| compound | space group | functional | lightness (L*) | a* coordinate in CIELAB color space | CIELAB yellow-blue coordinate b* | chroma C* |
|---|---|---|---|---|---|---|
| Sc4AuZn3 | P4/mmm | r2SCAN | 73 | 1 | 2 | 2 |
| CaPd2GaGe | P4/nmm | r2SCAN | 86 | -3 | 13 | 13 |
| cubic Sn$_4$Na$_3$Cl$_{12}$ | #204 | r²SCAN+rVV10 | 41 | 0.00 | -10 | 10 |
| orthorhombic Ag$_5$Sr$_6$ | #71 | r2SCAN | 74 | 4 | 3 | 5 |
| MgCu6Al8 | R-3 | r2SCAN | 81 | -1 | -3 | 3 |
| tetragonal Ag$_3$ScSr$_2$Sb$_4$ | #115 | r²SCAN+rVV10 | 68 | 1 | -5 | 6 |
| tetragonal GaZn$_2$Au$_4$Sr$_2$ | #139 | r2SCAN | 79 | 10 | -1 | 10 |
| orthorhombic NiTh$_2$B$_{10}$ | #55 | r2SCAN | 66 | 12 | 1 | 12 |
| orthorhombic AlRhTm | #62 | r2SCAN | 77 | 3 | -4 | 5 |
| tetragonal PbLa$_2$Se | #141 | r²SCAN+rVV10 | 66 | -2 | 2 | 2 |
| BaSrCa2Pt | P4/mmm | r2SCAN | 74 | 8 | 1 | 8 |
| Sc2CrC3 | Pbam | r2SCAN | 69 | 1 | 6 | 6 |
| orthorhombic IrRuMg$_2$P$_2$ | #72 | r2SCAN | 65 | 2 | -5 | 6 |
| tetragonal CoNbHf$_2$ | #123 | r2SCAN | 80 | 1 | 6 | 6 |
| tetragonal Zn$_2$Co$_4$Mn$_2$C | #139 | r2SCAN | 79 | -2 | 4 | 4 |
| orthorhombic Ga$_4$CuPdSc$_2$ | #38 | r2SCAN | 79 | 1 | 4 | 4 |